Simulation summary

r2SCAN predicts that LaAuCd (P-62m) has a magnetic moment of 0.00 μB/formula unit.
HSE06 gives uranium diantimonide (P4/nmm, #129) a magnetic moment per formula unit of 0.00 μB.
r2SCAN+rVV10 gives Fe2ZrS7 (Cm, #8) a net magnetisation per formula unit of 0.1 μ_B.
r2SCAN+rVV10 gives NaHgCl3 (Pnma) a magnetic moment of 0.00 μB/formula unit.
r2SCAN gives Sr3LaFe2Ta2O12 (P1, #1) a total spin moment of 0.00 μB/formula unit.
r2SCAN gives Cs2PdAg2 (R-3m, #166) (remark: the magnetic order is undecided) a net moment per formula unit of 0.3 μB.
r2SCAN predicts that CaAg3F6 (C2/m) has a total magnetic moment of 0.00 μB/formula unit.
r2SCAN predicts that Zr2Nb5Rh6 (R-3m, #166) has a total spin moment of 0.00 μB per formula unit.
r2SCANh predicts that AgScIn7Al7O24 (P3m1, #156) has a magnetic moment per formula unit of 0.00 μB.
PBEsol predicts that inverse Heusler Mn2RuSi (remark: doubtful; other calculations of this phase find no net moment) has a total spin moment of 2.02 μB per formula unit.
B3LYP predicts that Sr15CaCu32O32 (C2) has a net magnetisation per formula unit of 0.00 μ_B.
r2SCAN predicts that SrPb2NpO6 (R3, #146) has a net magnetic moment of 1.0 μB per formula unit.
PBEsol predicts that Ta2PtSn3 (Pmma, #51) has a net moment per formula unit of 0.00 μB.
r2SCAN predicts that SrZnSb2 (Pnma, #62) has a total magnetic moment of 0.00 μB/formula unit.
PBEsol predicts that V3GaC2 (P63/mmc, #194) has a net magnetic moment of 0.00 μB/formula unit.
r2SCAN+rVV10 predicts that ScZrPS6 (C2/c) has a magnetic moment per formula unit of 0.00 μB.
PBEsol predicts that CsCuVN2 (P-4m2) has a magnetic moment per formula unit of 0.30 μB.
r2SCAN+rVV10 predicts that Fe8Co2SnGe (I4/mmm) (remark: another spin order may be lower) has a total spin moment of 24.86 μB/formula unit.
r2SCAN gives lithium thioindate (I41/amd, #141) a net magnetic moment of 0.00 μB per formula unit.
r2SCAN predicts that LaYSe3 (Cmcm) has a net magnetic moment of 0.00 μB/formula unit.
r2SCAN predicts that Ti2SiP (P63/mmc, #194) has a magnetic moment per formula unit of 0.00 μB.
LDA predicts that Ni5Co2Sn (I4/mmm, #139) (remark: another spin order may be lower) has a net moment per formula unit of 4.59 μB.
r2SCAN+rVV10 gives SrHf4N6 (Cmcm) a magnetic moment per formula unit of 0.00 μB.
HSE06 gives Tl2MnCl2Br4 (I4/mmm) (remark: other calculations of this phase find no net moment) a total spin moment per formula unit of 3.00 μB.